Computed values

Compound	Space group	Theory	Remark	Result
amorphous hafnium aluminum oxynitride (Hf0.71Al0.29O0.76N0.73)	-	r²SCAN+rVV10	a learned potential made the glass	vibrational entropy at 300 K 2.25 k_B per atom; zero-point energy 74.0 meV atom⁻¹
TiAlC2	#123	r²SCAN	-	wavenumber of the lowest-lying optical phonon at the Brillouin zone centre (negative if imaginary) 239.4 cm⁻¹; average linear thermal expansion coefficient at 300 K 8.356 ppm/K; α⊥c(300 K) 7.106 ppm/K; linear thermal expansion coefficient parallel to the c axis at 300 K 10.86 ppm/K; Grüneisen constant γ at 300 K 1.829; heat capacity Cp at 300 K 75.80 J/(mol K)
Zr4CoPt	#124	r²SCAN	-	E_hull 32 meV atom⁻¹; E_coh per atom 6.02 eV/atom; total density of states (TDOS) at EF 1.02 per eV per atom; bare Sommerfeld coefficient 14.40 mJ/(mol K²); crystal density 8.88 g/cm³; spin-orbit-corrected formation energy per atom -0.494 eV/atom
NaCaMnO4	#62	r²SCAN+U, quasi-harmonic to first order, at constant pressure, with the electrons' part, if any	-	Cp(300 K) from r2SCAN+U 137.2 J/(mol K)
Ba3Cr2O8	#166	PBEsol+DMFT	-	coefficient of the T-linear term in the electronic heat capacity 100.03 mJ/(mol K²)
Co5Ni3Al18	#8	r²SCAN	-	E_hull 7 meV atom⁻¹; E_coh per atom 4.39 eV/atom; total density of states (TDOS) at EF 0.19 per eV per atom; bare Sommerfeld coefficient 11.4 mJ/(mol K²); crystal density 4.50 g/cm³
Ba2HfPdO6	#225	PET-OMAD-S (machine-learned potential)	-	wavenumber of the lowest-lying optical phonon at the Brillouin zone centre (negative if imaginary) 117.3 cm⁻¹; average linear thermal expansion coefficient at 300 K 7.998 ppm/K; Grüneisen constant γ at 300 K 1.520; heat capacity Cp at 300 K 207.9 J/(mol K); entropy (298.15 K) 236.9 J/(mol K)
Nb3Mo3N4	#99	PBEsol+DMFT	-	coefficient of the T-linear term in the electronic heat capacity 11.01 mJ/(mol K²)
MoGeSi	#22	PBEsol+DMFT	-	coefficient of the T-linear term in the electronic heat capacity 1.551 mJ/(mol K²)
Ba3Fe2NbO9	#164	r²SCAN+U	-	E_hull 24 meV atom⁻¹; total density of states (TDOS) at EF 0.10 per eV per atom; bare Sommerfeld coefficient 3.6 mJ/(mol K²); crystal density 6.44 g/cm³
CuAl2Se4	#121	PET-OMAD-S (machine-learned potential)	-	wavenumber of the lowest-lying optical phonon at the Brillouin zone centre (negative if imaginary) 57.73 cm⁻¹; average linear thermal expansion coefficient at 300 K 10.13 ppm/K; Grüneisen constant γ at 300 K 0.719; heat capacity Cp at 300 K 161.91 J/(mol K); entropy (298.15 K) 244.58 J/(mol K)
Zr3Ir2Sn3	#189	r²SCAN	-	E_hull 94 meV atom⁻¹; E_coh per atom 5.82 eV/atom; total density of states (TDOS) at EF 0.58 per eV per atom; bare Sommerfeld coefficient 11.04 mJ/(mol K²); crystal density 10.4 g/cm³; spin-orbit-corrected formation energy per atom -0.672 eV/atom